Computed values

[PBEsol+DMFT] ZnRhIrTi (F-43m): electronic heat capacity coefficient γ = 0.960 mJ/(mol K²)
[PBEsol+DMFT] MnCo (P3m1), (10-10) plane strained biaxially by +2.4%, remaining dimensions unchanged: electronic heat capacity coefficient γ = 15.520 mJ/(mol K²)
[PBEsol+DMFT] WNb2HfN4 (Pmm2): electronic heat capacity coefficient γ = 4.440 mJ/(mol K²)
[PBEsol+DMFT] Ge2RuNbO6 (R3): electronic heat capacity coefficient γ = 13.34 mJ/(mol K²)
[PBEsol+DMFT] NbHfGe2 (P-6m2), external pressure of 5 GPa: electronic heat capacity coefficient γ = 5.220 mJ/(mol K²)
[PBEsol+DMFT] Ti6C2O (P42/mnm): electronic heat capacity coefficient γ = 12.726 mJ/(mol K²)
[PBEsol+DMFT] PtPd2Nb (I4/mmm): electronic heat capacity coefficient γ = 5.408 mJ/(mol K²)
[PBEsol+DMFT] PdZrGeSi (Pmn21): electronic heat capacity coefficient γ = 1.928 mJ/(mol K²)
[PBEsol+DMFT] Mg2RuIn (P63/mmc), (0001) surface, 8.3 Å film: electronic heat capacity coefficient γ = 5.268 mJ/(mol K²)
[PBEsol+DMFT] Ni2YB2 (Fddd): electronic heat capacity coefficient γ = 6.375 mJ/(mol K²)
[PBEsol+DMFT] InRh3 (P63/mmc): electronic heat capacity coefficient γ = 8.508 mJ/(mol K²)
[PBEsol+DMFT] Fe2Ge (I4/mmm): electronic heat capacity coefficient γ = 110.07 mJ/(mol K²)
[PBEsol+DMFT] Sc4Ir2Rh (R-3m): electronic heat capacity coefficient γ = 10.234 mJ/(mol K²)
[PBEsol+DMFT] IrFe5 (Amm2): electronic heat capacity coefficient γ = 26.766 mJ/(mol K²)
[PBEsol+DMFT] Rh4Co (C2/m), (001) surface, 11.2 Å film: electronic heat capacity coefficient γ = 36.965 mJ/(mol K²)
[PBEsol+DMFT] VNb2TaN4 (P3m1), (11-20) facet, 5.8 Å thick film: electronic heat capacity coefficient γ = 18.680 mJ/(mol K²)